Formula; Space group; Case; Functional; Remark; Result
tetragonal Ag2GaBSe4; No. 82; Si_Ga defect, in the growth that favours it most; r2SCAN with HSE06 band edges; -; E_form (EF at midgap) 1.27 eV
orthorhombic MnTaO5; No. 62; -; r2SCAN+U; -; "electron effective mass mn* (density of states) 4.4 m0; effective conduction band density of states (300 K) 2.3e+20 cm⁻³; energy offset of the next same-spin conduction band 0.04 eV; effective mass of holes 4.5 m0; hole density-of-states effective mass 5.8 m0; effective valence band density of states (300 K) 3.5e+20 cm⁻³"
trigonal Co4In3Sn2Sb; No. 156; -; DFT-LDA; doubtful: it includes the strain energy of another functional's geometry; enthalpy of formation 0.0 eV atom⁻¹
B3 AlP; -; -2.4% biaxial strain in the (111) plane, other dimensions held; r²SCAN; -; "strain energy per atom 17.63 meV atom⁻¹; avg. in-plane stress (+ = tension) -6.004 GPa"
rhombohedral Ta2CAs; No. 160; -; r²SCAN; -; "shear modulus G 132 GPa; Young's modulus E 333 GPa; ν 0.26; ρ_calc 13.2 g/cc; bulk modulus 231 GPa; elastic anisotropy (universal index) 0.34"
trigonal LaNiPuO6; No. 163; -; r2SCAN+U shifted to the HSE06 gap; -; "refractive index perpendicular to the c axis at 589 nm 2.49; refractive index for 589 nm light polarised parallel to the c-axis 2.35"
cubic Al3TiN4; No. 221; neutral V_N defect, site 3d at 0.5 0 0, N-rich; r²SCAN; -; unrelaxed defect formation energy 4.60 eV
orthorhombic CdInSbTe; No. 31; temperature: 300; r2SCAN+rVV10; -; c-axis lattice thermal conductivity at room temperature from the Boltzmann transport equation with r2SCAN 4.71 W m⁻¹ K⁻¹